First-principles data

According to PBEsol, tetragonal titanium niobium molybdenum nitride Ti₂NbMoN₂ (P4mm) has a volume of the conventional unit cell (6 atoms) of 72.37 Å³ and a volume per atom of 12.06 Å³.
According to r²SCAN, cubic AuSn₂ intermetallic (Pa3̄) has a volume of the conventional unit cell (Z = 4) of 301.7 Å³.
According to PET-OMAD-S (machine-learned potential), tetragonal Al₂NbRu₃ intermetallic (P4/mmm) has a volume of the conventional unit cell of 83.85 Å³, a number of formula units Z of 1 and a volume per atom of 13.98 Å³.
According to PBEsol, Ag4TiSe2S2 (P-421m) has a volume of the conventional unit cell (Z = 2) of 400.4 Å³.
According to r²SCAN, Ni7Cu3 (C2/m) has a volume of the conventional unit cell (Z = 2) of 214.9 Å³.
At the r²SCAN level, Sr2Mo2Ni15 (R-3m) shows a volume of the conventional unit cell (hexagonal axes, 57 atoms) of 757.0 Å³.
At the r2SCAN+D3(BJ) level, β-vanadia (P2₁/m) shows a volume of the conventional unit cell (Z = 2) of 156.4 Å³.
At the PBEsol level, orthorhombic RuNiGeSi (Pmn2₁) shows a volume of the conventional unit cell (Z = 2) of 105.9 Å³.
At the PET-OMAD-S (machine-learned potential) level, ZrZn (Pm-3m) shows a volume of the conventional unit cell of 35.66 Å³ and a number of formula units Z of 1.
According to vdW-DF-cx, rhombohedral LiAlNBr (R3m) has a volume of the conventional unit cell (hexagonal axes) of 221.0 Å³ and a number of formula units Z of 3.
At the r²SCAN level, monoclinic Hg₂ZnSeTe₂ (Cm) shows a volume of the conventional unit cell (12 atoms) of 372.2 Å³.
According to r2SCAN+U+rVV10, Fr6Co2O5 (Cm) has a volume of the conventional unit cell (26 atoms) of 690.6 Å³.